Computed values

Calculations on Ag₂GeTe₂Se (Cmc2₁) with HSE06 + SOC yield an undoped conductivity σ along lattice vector a divided by scattering time τ at room temperature of 5e-05 ×10¹⁸ per Ω m s, an undoped conductivity σ along lattice vector a divided by scattering time τ at 600 K of 0.022 ×10¹⁸ per Ω m s, an undoped conductivity σ along lattice vector a divided by scattering time τ at 900 K of 0.17 ×10¹⁸ per Ω m s, a b-axis electrical conductivity per relaxation time σ/τ of the undoped material at room temperature of 5.7e-05 ×10¹⁸ per Ω m s, a b-axis electrical conductivity per relaxation time σ/τ of the undoped material at 600 K of 0.025 ×10¹⁸ per Ω m s and a b-axis electrical conductivity per relaxation time σ/τ of the undoped material at 900 K of 0.21 ×10¹⁸ per Ω m s.
Calculations on HfCu₄Te₄ (I-42m) with HSE06 + SOC yield an undoped conductivity σ along lattice vector a divided by scattering time τ at 900 K of 7e-05 ×10¹⁸ per Ω m s and an intrinsic electrical conductivity in the c direction divided by the relaxation time at 900 K of 9e-05 ×10¹⁸ per Ω m s.
Calculations on RuTaP (Pnma) with HSE06 + SOC yield an intrinsic conductivity normalised by the relaxation time τ at room temperature of 84 ×10¹⁸ per Ω m s, an intrinsic conductivity normalised by the relaxation time τ at 600 K of 85 ×10¹⁸ per Ω m s and an intrinsic conductivity normalised by the relaxation time τ at 900 K of 86 ×10¹⁸ per Ω m s.
Calculations on Cu₂CaP₂ (I4/mmm) with r2SCAN + SOC (remark: The undoped crystal's own electrons and holes change the coefficient by 10 μV/K or more up to 10²¹ per cm³ at 300 K, up to 10²¹ at 600 K and up to 10²¹ at 900 K, and the second set's often at heavier doping and lower temperature too. Those values, of which some even have their sign reversed, hang on the overlap, and on giving electrons and holes the same relaxation time. r2SCAN can close a real gap) yield an intrinsic conductivity normalised by the relaxation time τ at room temperature of 170 ×10¹⁸ per Ω m s, an intrinsic conductivity normalised by the relaxation time τ at 600 K of 170 ×10¹⁸ per Ω m s and an intrinsic conductivity normalised by the relaxation time τ at 900 K of 180 ×10¹⁸ per Ω m s.
With HSE06 + SOC, we obtain for Ag₃PSe₄ (I-42m) an intrinsic conductivity normalised by the relaxation time τ at 900 K of 0.0039 ×10¹⁸ per Ω m s.
Calculations on Ti₂ZrN₄ (Cmcm) with HSE06 + SOC yield an undoped conductivity σ along lattice vector a divided by scattering time τ at room temperature of 9.9 ×10¹⁸ per Ω m s, an undoped conductivity σ along lattice vector a divided by scattering time τ at 600 K of 12 ×10¹⁸ per Ω m s, an undoped conductivity σ along lattice vector a divided by scattering time τ at 900 K of 15 ×10¹⁸ per Ω m s, a b-axis electrical conductivity per relaxation time σ/τ of the undoped material at room temperature of 5.2 ×10¹⁸ per Ω m s, a b-axis electrical conductivity per relaxation time σ/τ of the undoped material at 600 K of 6.7 ×10¹⁸ per Ω m s and a b-axis electrical conductivity per relaxation time σ/τ of the undoped material at 900 K of 8.9 ×10¹⁸ per Ω m s.
With HSE06 + SOC, we obtain for orthorhombic antiperovskite Ca₃GeO (Pnma) an intrinsic conductivity normalised by the relaxation time τ at 600 K of 0.0076 ×10¹⁸ per Ω m s and an intrinsic conductivity normalised by the relaxation time τ at 900 K of 0.12 ×10¹⁸ per Ω m s.
Calculations on NiYBC (P4/nmm) with r2SCAN + SOC (remark: The undoped crystal's own electrons and holes change the coefficient by 10 μV/K or more up to 10²¹ per cm³ at 300 K, up to 10²¹ at 600 K and up to 10²¹ at 900 K, and the second set's often at heavier doping and lower temperature too. Those values, of which some even have their sign reversed, hang on the overlap, and on giving electrons and holes the same relaxation time. r2SCAN can close a real gap. HSE06 gives these bands no gap) yield an undoped conductivity σ along lattice vector a divided by scattering time τ at room temperature of 250 ×10¹⁸ per Ω m s, an undoped conductivity σ along lattice vector a divided by scattering time τ at 600 K of 240 ×10¹⁸ per Ω m s, an undoped conductivity σ along lattice vector a divided by scattering time τ at 900 K of 250 ×10¹⁸ per Ω m s, an intrinsic electrical conductivity in the c direction divided by the relaxation time at room temperature of 210 ×10¹⁸ per Ω m s, an intrinsic electrical conductivity in the c direction divided by the relaxation time at 600 K of 210 ×10¹⁸ per Ω m s and an intrinsic electrical conductivity in the c direction divided by the relaxation time at 900 K of 200 ×10¹⁸ per Ω m s.
Calculations on Ge₂AsS₂ (C2/m) with HSE06 + SOC yield a σ/τ (undoped, best-conducting axis, 300 K) of 250 ×10¹⁸ per Ω m s, a σ/τ (undoped, best-conducting axis, 600 K) of 250 ×10¹⁸ per Ω m s, a σ/τ (undoped, best-conducting axis, 900 K) of 240 ×10¹⁸ per Ω m s, a second-largest eigenvalue of the σ/τ tensor at zero doping and 300 K of 150 ×10¹⁸ per Ω m s, a second-largest eigenvalue of the σ/τ tensor at zero doping and 600 K of 150 ×10¹⁸ per Ω m s and a second-largest eigenvalue of the σ/τ tensor at zero doping and 900 K of 150 ×10¹⁸ per Ω m s.
With HSE06 + SOC, we obtain for AuSnAs (C2) a σ/τ (undoped, best-conducting axis, 300 K) of 0.14 ×10¹⁸ per Ω m s, a σ/τ (undoped, best-conducting axis, 600 K) of 2.1 ×10¹⁸ per Ω m s, a σ/τ (undoped, best-conducting axis, 900 K) of 7.7 ×10¹⁸ per Ω m s, a second-largest eigenvalue of the σ/τ tensor at zero doping and 300 K of 0.076 ×10¹⁸ per Ω m s, a second-largest eigenvalue of the σ/τ tensor at zero doping and 600 K of 1.2 ×10¹⁸ per Ω m s and a second-largest eigenvalue of the σ/τ tensor at zero doping and 900 K of 4.3 ×10¹⁸ per Ω m s.
Calculations on tetragonal WSi2 (I4/mmm) with HSE06 + SOC yield an undoped conductivity σ along lattice vector a divided by scattering time τ at room temperature of 140 ×10¹⁸ per Ω m s, an undoped conductivity σ along lattice vector a divided by scattering time τ at 600 K of 140 ×10¹⁸ per Ω m s, an undoped conductivity σ along lattice vector a divided by scattering time τ at 900 K of 140 ×10¹⁸ per Ω m s, an intrinsic electrical conductivity in the c direction divided by the relaxation time at room temperature of 160 ×10¹⁸ per Ω m s, an intrinsic electrical conductivity in the c direction divided by the relaxation time at 600 K of 160 ×10¹⁸ per Ω m s and an intrinsic electrical conductivity in the c direction divided by the relaxation time at 900 K of 160 ×10¹⁸ per Ω m s.
Calculations on Nb₃B₂ (P4/mbm) with r2SCAN + SOC (remark: The undoped crystal's own electrons and holes change the coefficient by 10 μV/K or more up to 10²¹ per cm³ at 300 K, up to 10²¹ at 600 K and up to 10²¹ at 900 K, and the second set's often at heavier doping and lower temperature too. Those values hang on the overlap, and on giving electrons and holes the same relaxation time. r2SCAN can close a real gap) yield an undoped conductivity σ along lattice vector a divided by scattering time τ at room temperature of 350 ×10¹⁸ per Ω m s, an undoped conductivity σ along lattice vector a divided by scattering time τ at 600 K of 350 ×10¹⁸ per Ω m s, an undoped conductivity σ along lattice vector a divided by scattering time τ at 900 K of 350 ×10¹⁸ per Ω m s, an intrinsic electrical conductivity in the c direction divided by the relaxation time at room temperature of 570 ×10¹⁸ per Ω m s, an intrinsic electrical conductivity in the c direction divided by the relaxation time at 600 K of 560 ×10¹⁸ per Ω m s and an intrinsic electrical conductivity in the c direction divided by the relaxation time at 900 K of 560 ×10¹⁸ per Ω m s.
Calculations on Hf₄Ba₅S₁₃ (I4/mmm) with r2SCAN + SOC (remark: The undoped crystal's own electrons and holes change the coefficient by 10 μV/K or more up to 10¹⁹ per cm³ at 900 K, and the second set's often at heavier doping and lower temperature too. Those values hang on the gap, and on giving electrons and holes the same relaxation time. r2SCAN usually makes a gap too narrow. HSE06 gives these bands a gap of 1.37 eV) yield an undoped conductivity σ along lattice vector a divided by scattering time τ at 600 K of 0.0027 ×10¹⁸ per Ω m s and an undoped conductivity σ along lattice vector a divided by scattering time τ at 900 K of 0.083 ×10¹⁸ per Ω m s.
With r2SCAN + SOC, we obtain for CrAg₆SiO₈ (I4₁/amd) (remark: The undoped crystal's own electrons and holes change the coefficient by 10 μV/K or more up to 10²⁰ per cm³ at 300 K, up to 10²⁰ at 600 K and up to 10²¹ at 900 K, and the second set's often at heavier doping and lower temperature too. Those values, of which some even have their sign reversed, hang on the gap, and on giving electrons and holes the same relaxation time. r2SCAN can close a real gap. HSE06 gives these bands a gap of 0.68 eV) an intrinsic conductivity normalised by the relaxation time τ at room temperature of 3.4 ×10¹⁸ per Ω m s, an intrinsic conductivity normalised by the relaxation time τ at 600 K of 6.0 ×10¹⁸ per Ω m s and an intrinsic conductivity normalised by the relaxation time τ at 900 K of 8.7 ×10¹⁸ per Ω m s.
Calculations on Cs2SiAs2 (Ibam) with r2SCAN + SOC yield an intrinsic conductivity normalised by the relaxation time τ at 900 K of 0.0017 ×10¹⁸ per Ω m s.
Calculations on TiInCuS₄ (Imma) with r2SCAN + SOC (remark: The undoped crystal's own electrons and holes change the coefficient by 10 μV/K or more up to 10¹⁹ per cm³ at 300 K, up to 10²⁰ at 600 K and up to 10²¹ at 900 K, and the second set's often at heavier doping and lower temperature too. Those values hang on the gap, and on giving electrons and holes the same relaxation time. r2SCAN can close a real gap. HSE06 gives these bands a gap of 0.58 eV) yield an intrinsic electrical conductivity in the c direction divided by the relaxation time at room temperature of 0.29 ×10¹⁸ per Ω m s, an intrinsic electrical conductivity in the c direction divided by the relaxation time at 600 K of 1.1 ×10¹⁸ per Ω m s and an intrinsic electrical conductivity in the c direction divided by the relaxation time at 900 K of 2.6 ×10¹⁸ per Ω m s.